Calculated properties

We ran r2SCAN+U shifted to the HSE06 gap on K₃ZnMn₂F₉ [P3̄m1] and found that its n(0) is 1.48, its high-frequency dielectric constant ε∞ is 2.18, its refractive index n (λ = 589 nm) is 1.49, its Δn(λ → ∞) is 0.000, its birefringence at 589 nm is 0.000 and its Abbe number (νd) is 76.

We ran DFT-r2SCAN on La₂Pd₄GaSb₃ [P4̄m2] and found that its CIELAB lightness is 73, its CIE 1976 a* coordinate is -2, its b* value is 6 and its colour coordinate C* (CIELAB) is 6.